Computed values

MgGeAs2 (I-42d) by a thermal average over PBEsol's bands (fitted to HSE06's, with spin-orbit coupling) => hole transport effective mass m*_σ from HSE06 bands 0.354 m_0